First-principles data

Task: estimate the r2SCAN+U result for KCrF6 in R-3.
Answer: unit cell volume (hexagonal axes, Z = 3) 330.0 Å³ and volume per atom 13.75 Å³

Task: estimate the r²SCAN result for V2Tc in P-3m1.
Answer: unit cell volume (Z = 2) 80.40 Å³ and volume per atom 13.40 Å³

Task: estimate the rVV10 result for MoPtTe4 in P-6m2.
Answer: unit cell volume (Z = 1) 162.0 Å³ and volume per atom 27.01 Å³

Q: What does vdW-DF2 give for CoSn-type RhPb?
A: The unit cell volume is 144.5 Å³ and the number of formula units Z is 3.

Task: estimate the GGA-PBEsol result for Co2AgRu4 in #44.
Answer: unit cell volume 181.7 Å³ and number of formula units Z 2

Q: What does GGA-PBEsol give for Hf2TaMoSi2 in #26?
A: The unit cell volume is 200.0 Å³ and the number of atoms in the cell is 12.

Q: What does r²SCAN give for TeSO4 in #9?
A: The unit cell volume is 362.2 Å³ and the number of formula units Z is 4.

Task: estimate the HSE result for chalcopyrite BeSiAs2.
Answer: unit cell volume 301.6 Å³, number of atoms in the cell 16 and volume per atom 18.85 Å³

Q: What does PW91 give for In2GaAlS6 in P-6m2?
A: The unit cell volume is 214.9 Å³, the number of formula units Z is 1 and the volume per atom is 21.49 Å³.

Task: estimate the r²SCAN result for Hf3MoC4 in #166.
Answer: unit cell volume (hexagonal axes) 284.9 Å³ and number of atoms in the cell 24

Q: What does HSE give for anti-ThCr2Si2-type Er2BiO2?
A: The unit cell volume (10 atoms) is 198.1 Å³.

Task: estimate the HSE result for Zn4S2SeTe in #6.
Answer: unit cell volume (8 atoms) 183.3 Å³

Q: What does rev-vdW-DF2 give for filled skutterudite CeOs4P12?
A: The unit cell volume (34 atoms) is 532.4 Å³ and the volume per atom is 15.66 Å³.

Q: What does r²SCAN give for Li3V2B6 in P-6m2?
A: The unit cell volume (Z = 1) is 113.7 Å³.

Q: What does GGA-PBEsol give for Ti3NbSiC2 in #63?
A: The unit cell volume is 353.3 Å³ and the number of atoms in the cell is 28.

Task: estimate the r²SCAN result for Eu2Pd4Pt2B in Imm2.
Answer: unit cell volume 301.0 Å³ and number of formula units Z 2

Task: estimate the GGA-PBE result for ordered Mg0.5Zn0.5Se in #156.
Answer: unit cell volume 101.1 Å³ and number of atoms in the cell 4

Q: What does r²SCAN give for V3Zn2Ga2Al5 in I4/mmm?
A: The unit cell volume (Z = 2) is 346.3 Å³ and the volume per atom is 14.43 Å³.

Task: estimate the r²SCAN result for Pr2HoSi2 in #127.
Answer: unit cell volume (10 atoms) 259.2 Å³

Q: What does PET-OMat-S (machine-learned potential) give for ordered Mg0.5Cd0.5Se in #39?
A: The unit cell volume (32 atoms) is 907.7 Å³.

Q: What does r²SCAN give for Ba3SnN in #123?
A: The unit cell volume (10 atoms) is 340.1 Å³.

Q: What does DFT-LDA give for Mg8Zr2As3Se7 in #166?
A: The unit cell volume (hexagonal axes) is 1175 Å³ and the number of formula units Z is 3.

Task: estimate the GFN1-xTB (tight binding) result for Ge7SiC8 in #156.
Answer: unit cell volume 211.1 Å³ and number of formula units Z 1

Q: What does r²SCAN give for Ca3Ni14Si in #65?
A: The unit cell volume is 481.0 Å³ and the number of formula units Z is 2.

Task: estimate the r2SCAN+U result for W2Si2O7 in #12.
Answer: unit cell volume (22 atoms) 259.6 Å³

Q: What does r2SCAN+rVV10 give for diarsenic trisulfide in #185?
A: The unit cell volume is 256.5 Å³, the number of atoms in the cell is 10 and the volume per atom is 25.65 Å³.

Task: estimate the DFT-LDA result for MnCo2Ni in #123 (remark: not the ground state; doubtful).
Answer: unit cell volume (Z = 1) 39.14 Å³ and volume per atom 9.784 Å³

Task: estimate the PET-OMat-S (machine-learned potential) result for MgMnRh2 in #225 (remark: not the ground state).
Answer: unit cell volume (16 atoms) 227.8 Å³

Task: estimate the r²SCAN result for InAlPSb in #26.
Answer: unit cell volume (8 atoms) 217.1 Å³

Task: estimate the PET-OMAD-S (machine-learned potential) result for CdSnAsSb in #24.
Answer: unit cell volume (16 atoms) 496.1 Å³ and volume per atom 31.01 Å³

Task: estimate the r²SCAN result for Sr3FeNb2O9 in #164.
Answer: unit cell volume 192.6 Å³ and number of atoms in the cell 15

Task: estimate the DFT-LDA result for Mg2Cd3ZnS6 in #21.
Answer: unit cell volume 545.0 Å³, number of formula units Z 2 and volume per atom 22.71 Å³